## EuTeO4 [P2]
r²SCAN results
states at the Fermi level per eV per atom of its element (Eu 5d): 0.017
states at the Fermi level per eV per atom of its element (Eu 4f): 3.83
states at the Fermi level per eV per atom of its element (Te 5s): 0.073
states at the Fermi level per eV per atom of its element (Te 5p): 0.023
states at the Fermi level per eV per atom of its element (O 2p): 0.077

## Ba3Te [R-3m, no. 166]
r2SCAN+rVV10 results
states at the Fermi level per eV per atom of its element (Ba 5d): 0.99
states at the Fermi level per eV per atom of its element (Te 5s): 0.013
states at the Fermi level per eV per atom of its element (Te 5p): 0.062